First-principles data

Within r²SCAN, Ti<sub>4</sub>AlGeC<sub>2</sub> in P-6m2, no. 187 is found to have a density of 4.82 g/cm^3, a decomposition energy (negative if stable) of 17 meV per atom, a cohesive energy of the solid of 6.02 eV/atom and a density of states at the Fermi level of 0.38 per eV per atom.
Cu<sub>2</sub>ZrTe<sub>3</sub> in C2/m, no. 12 was studied in r2SCAN+rVV10, where its density equals 6.70 g/cm^3, its decomposition energy (negative if stable) equals -35 meV per atom and its cohesive energy of the solid equals 4.22 eV/atom.
ReFeAl<sub>4</sub> in Cmmm, no. 65 was studied in r²SCAN, where its density equals 7.06 g/cm^3, its cohesive energy of the solid equals 4.68 eV/atom and its density of states at the Fermi level equals 0.282 per eV per atom.
Within r²SCAN, LiSrHg<sub>2</sub> in Fm-3m, no. 225 is found to have a density of 7.85 g/cm^3, a decomposition energy (negative if stable) of 69 meV per atom, a cohesive energy of the solid of 1.48 eV/atom and a density of states at the Fermi level of 0.71 per eV per atom.
Within r²SCAN, MnFeSn<sub>4</sub> in I422, no. 97 is found to have a density of 8.10 g/cm^3, a decomposition energy (negative if stable) of 88 meV per atom, a cohesive energy of the solid of 3.42 eV/atom and a density of states at the Fermi level of 0.46 per eV per atom.
YNiAl<sub>4</sub> in Cmcm, no. 63 was studied in r²SCAN, where its density equals 4.15 g/cm^3, its decomposition energy (negative if stable) equals -3 meV per atom, its cohesive energy of the solid equals 4.44 eV/atom and its density of states at the Fermi level equals 0.32 per eV per atom.
Within r²SCAN, ZrReMn in Imma is found to have a density of 11.15 g/cm^3, a decomposition energy (negative if stable) of 13 meV per atom, a cohesive energy of the solid of 5.80 eV/atom and a density of states at the Fermi level of 0.76 per eV per atom.
LiPt<sub>2</sub>Cu<sub>2</sub> in R-3m, no. 166 was studied in r²SCAN, where its density equals 13.10 g/cm^3, its decomposition energy (negative if stable) equals 61 meV per atom, its cohesive energy of the solid equals 4.44 eV/atom and its density of states at the Fermi level equals 0.30 per eV per atom.
Within r²SCAN, B2 FeCo in Pm-3m, no. 221 is found to have a density of 8.34 g/cm^3, a cohesive energy of the solid of 4.91 eV/atom and a density of states at the Fermi level of 0.317 per eV per atom. Measurements on it find a density of 8.2 g/cm³ (wairauite).
Within r2SCAN+rVV10, LiBi2 in Fm-3m is found to have a density of 8.76 g/cm^3, a decomposition energy (negative if stable) of 68 meV per atom, a cohesive energy of the solid of 2.45 eV/atom and a density of states at the Fermi level of 0.39 per eV per atom.
Within r²SCAN, HfCu<sub>2</sub>P<sub>2</sub> in P-3m1, no. 164 is found to have a density of 8.03 g/cm^3, a cohesive energy of the solid of 4.90 eV/atom and a density of states at the Fermi level of 0.102 per eV per atom.
ordered CuBr<sub>0.5</sub>Cl<sub>0.5</sub> in P4/nmm, no. 129 was studied in r2SCAN+rVV10, where its density equals 5.07 g/cm^3 and its cohesive energy of the solid equals 3.18 eV/atom.
Ba2InBSe5 in Pmc21 was studied in r²SCAN, where its density equals 4.83 g/cm^3, its decomposition energy (negative if stable) equals 16 meV per atom and its cohesive energy of the solid equals 4.17 eV/atom.
Within r²SCAN, LiCoNbS<sub>4</sub> in P3m1, no. 156 is found to have a density of 4.08 g/cm^3, a decomposition energy (negative if stable) of 76 meV per atom, a cohesive energy of the solid of 4.50 eV/atom and a density of states at the Fermi level of 0.54 per eV per atom.
NiRuO4H in No. 9 was studied in r²SCAN, where its density equals 5.95 g/cm^3, its decomposition energy (negative if stable) equals -5 meV per atom and its cohesive energy of the solid equals 4.65 eV/atom.
theta-TaN in P-6m2 was studied in r²SCAN, where its density equals 15.03 g/cm^3, its cohesive energy of the solid equals 7.71 eV/atom and its density of states at the Fermi level equals 0.027 per eV per atom. Measurements on TaN (hexagonal, P-62m) find a density of 14.36 g/cm³ (theoretical (X-ray) density) and a cohesive energy of 7.8 eV per atom (atomization enthalpy at 298 K, thermochemical cycle).
Within PBE, Y2CaSrO5 in No. 63 is found to have a density of 4.74 g/cm^3, a decomposition energy (negative if stable) of 21 meV per atom and a cohesive energy of the solid of 6.28 eV/atom.
Within r2SCAN+D4, schafarzikite-type ZnSb<sub>2</sub>O<sub>4</sub> is found to have a density of 5.79 g/cm^3 and a decomposition energy (negative if stable) of -11 meV per atom.
MgTiTeO<sub>6</sub> in P312, no. 149 was studied in r²SCAN, where its density equals 4.88 g/cm^3, its decomposition energy (negative if stable) equals 56 meV per atom and its cohesive energy of the solid equals 5.11 eV/atom.
YMgGeCl in P3m1, no. 156 was studied in r²SCAN, where its density equals 3.55 g/cm^3 and its cohesive energy of the solid equals 3.99 eV/atom.
Within r²SCAN, WMo2C3 in P-62m is found to have a density of 10.99 g/cm^3, a decomposition energy (negative if stable) of 1 meV per atom, a cohesive energy of the solid of 7.18 eV/atom and a density of states at the Fermi level of 0.18 per eV per atom.
Ge2BrCl3 in Pc was studied in optB86b-vdW, where its density equals 3.49 g/cm^3 and its decomposition energy (negative if stable) equals 27 meV per atom.
RbCd4As3 in R-3m was studied in r2SCAN+rVV10, where its density equals 5.90 g/cm^3 and its cohesive energy of the solid equals 2.25 eV/atom.
Within r²SCAN, Mo<sub>2</sub>PtCu in P4mm, no. 99 is found to have a density of 12.74 g/cm^3, a mean distance to the closest neighbouring atom of 2.634 angstrom, a lattice parameter a of 3.226 angstrom, a c lattice constant of 5.640 angstrom and a Pt-site bond length averaged over the 14 nearest neighbours of 2.865 angstrom.
Within r²SCAN, Lu<sub>4</sub>NiGa in Imm2, no. 44 (no spin) is found to have a density of 10.02 g/cm^3, a cohesive energy of the solid of 4.54 eV/atom and a density of states at the Fermi level of 0.635 per eV per atom.
Lu<sub>2</sub>Y<sub>2</sub>ON<sub>3</sub> in P4/mmm, no. 123 was studied in PBE, where its density equals 8.75 g/cm^3, its decomposition energy (negative if stable) equals -1 meV per atom, its cohesive energy of the solid equals 6.51 eV/atom and its density of states at the Fermi level equals 0.15 per eV per atom.
CaIn<sub>2</sub>Te<sub>3</sub>I<sub>2</sub> in P3m1, no. 156 was studied in r2SCAN+rVV10, where its density equals 5.13 g/cm^3, its decomposition energy (negative if stable) equals 24 meV per atom and its cohesive energy of the solid equals 3.17 eV/atom.
Within PBEsol, GaAl2As3 in I-4m2 is found to have a density of 4.218 g/cm^3, a mean distance to the closest neighbouring atom of 2.458 angstrom, a lattice parameter a of 4.017 angstrom, a c lattice constant of 17.01 angstrom and an As-site bond length averaged over the 4 nearest neighbours of 2.458 angstrom.
Within rev-vdW-DF2, Al2SeS in R3m is found to have a density of 2.931 g/cm^3, a mean distance to the closest neighbouring atom of 2.395 angstrom, a lattice parameter a of 3.666 angstrom, a c lattice constant of 24.10 angstrom and an Al-site bond length averaged over the 4 nearest neighbours of 2.442 angstrom.
Within r2SCAN+rVV10, SrRhGa in I4/mmm, no. 139 is found to have a density of 6.25 g/cm^3, a decomposition energy (negative if stable) of 99 meV per atom, a cohesive energy of the solid of 4.18 eV/atom and a density of states at the Fermi level of 0.57 per eV per atom.
Within r2SCAN+rVV10, PaHfTc2 in Fm-3m is found to have a density of 13.58 g/cm^3, a cohesive energy of the solid of 7.09 eV/atom and a density of states at the Fermi level of 0.63 per eV per atom.
SrCo<sub>2</sub>TeO<sub>6</sub> in P-31c, no. 163 was studied in r2SCAN+U, where its density equals 5.12 g/cm^3 and its decomposition energy (negative if stable) equals 3 meV per atom.